Formula; Symmetry; Functional; Unit cell volume [Å³]; Number of formula units Z
TiMo₂W₃PtAl; P1; EAM (force field); 133.2; 1
Sn5S4Se; I4/mmm; r2SCAN; 500.8; 2